DFT results

KBiW2O8 (potassium bismuth double tungstate) (C2/c, no. 15) / DFT (r2SCAN) / pressure coefficient of the band gap dE_g/dP -54.6 meV/GPa / calculated hydrostatic deformation potential of the gap (dE_g/dlnV) 4.79 eV / calculated dE_g^dir/d ln V 4.36 eV / bulk modulus (K) 87.9 GPa
C24H22Na2O12P4 (P-1, no. 2) / r2SCAN+rVV10 / pressure coefficient of the band gap dE_g/dP -48.1 meV/GPa / calculated hydrostatic deformation potential of the gap (dE_g/dlnV) 1.12 eV / calculated dE_g^dir/d ln V 0.88 eV / bulk modulus (K) 23.4 GPa
TiCr2S4 (Cm, no. 8) / DFT (r2SCAN) / pressure coefficient of the band gap dE_g/dP -21.8 meV/GPa / calculated hydrostatic deformation potential of the gap (dE_g/dlnV) 1.54 eV / calculated dE_g^dir/d ln V 1.09 eV / volume dependence of the magnetic moment, ∂ln m/∂ln V 0.66 / bulk modulus (K) 70.5 GPa
Y11Lu5O24 (P1, no. 1) / DFT (r2SCAN) / pressure coefficient of the band gap dE_g/dP 19.5 meV/GPa / calculated hydrostatic deformation potential of the gap (dE_g/dlnV) -3.00 eV / calculated dE_g^dir/d ln V -3.02 eV / bulk modulus (K) 154 GPa
Ga2BaTeO6 (C2/c, no. 15) / DFT (r2SCAN) / pressure coefficient of the band gap dE_g/dP 9.5 meV/GPa / calculated hydrostatic deformation potential of the gap (dE_g/dlnV) -0.53 eV / calculated dE_g^dir/d ln V -0.90 eV / bulk modulus (K) 55.8 GPa
BSe (boron monoselenide) (Fmm2, no. 42) / r2SCAN+rVV10 / pressure coefficient of the band gap dE_g/dP -180 meV/GPa / calculated hydrostatic deformation potential of the gap (dE_g/dlnV) 5.25 eV / bulk modulus (K) 29.3 GPa
MnTi2SbO8 (Cmmm) / r2SCAN+U / pressure coefficient of the band gap dE_g/dP -15.3 meV/GPa / calculated hydrostatic deformation potential of the gap (dE_g/dlnV) 3.05 eV / calculated dE_g^dir/d ln V 2.99 eV / volume dependence of the magnetic moment, ∂ln m/∂ln V 0.31 / bulk modulus (K) 199 GPa
NdSbO4 (P21/c) / DFT (r2SCAN) (remark: 4f levels left out) / pressure coefficient of the band gap dE_g/dP 35.5 meV/GPa / calculated hydrostatic deformation potential of the gap (dE_g/dlnV) -5.46 eV / calculated dE_g^dir/d ln V -5.16 eV / bulk modulus (K) 154 GPa
MgAlO5P (P21/c, no. 14) / DFT (r2SCAN) / pressure coefficient of the band gap dE_g/dP 45.2 meV/GPa / calculated hydrostatic deformation potential of the gap (dE_g/dlnV) -4.05 eV / calculated dE_g^dir/d ln V -4.79 eV / bulk modulus (K) 89.6 GPa
TbBr (R-3m) / r2SCAN+rVV10 (remark: 4f levels left out; 4f moments left out) / pressure coefficient of the band gap dE_g/dP -4.8 meV/GPa / calculated hydrostatic deformation potential of the gap (dE_g/dlnV) 0.13 eV / calculated dE_g^dir/d ln V -0.47 eV / volume dependence of the magnetic moment, ∂ln m/∂ln V -0.01 / bulk modulus (K) 27.1 GPa
C10H10CoN4O4 (P21/c) / r2SCAN+rVV10 / pressure coefficient of the band gap dE_g/dP -18.4 meV/GPa / calculated hydrostatic deformation potential of the gap (dE_g/dlnV) 0.55 eV / calculated dE_g^dir/d ln V 0.44 eV / volume dependence of the magnetic moment, ∂ln m/∂ln V 0.00 / bulk modulus (K) 30.1 GPa
Ca2SrBN3 (P4/mmm, no. 123) / DFT (r2SCAN) / pressure coefficient of the band gap dE_g/dP -9.0 meV/GPa / calculated hydrostatic deformation potential of the gap (dE_g/dlnV) 0.72 eV / calculated dE_g^dir/d ln V 0.69 eV / bulk modulus (K) 80.5 GPa